First-principles data

Crystal  Space group  Method  Remark  Surface ionisation energy by DD-RSH-CAM at the most stable face [eV]  Surface electron affinity by DD-RSH-CAM [eV]
(001)-oriented NaC5H2O5N3·2H2O surface  No. 2  DD-RSH-CAM, as a correction to r2SCAN  a learned potential puts a cut that couldn't be used 0.06 J/m² lower  8.22  2.69